First-principles data

| formula | space group | method | remark | result |
|---|---|---|---|---|
| Rh2Ti3Zn | No. 164 | r2SCAN meta-GGA | - | average Bader charge of Ti 1.36 e; average Bader charge of Rh -1.81 e; average Bader charge of Zn -0.48 e |
| CsCuDy2S4 | No. 63 | r2SCAN meta-GGA | 4f levels left out | distance to the convex hull 0.0 meV atom⁻¹; ρ 5.57 g/cm3 |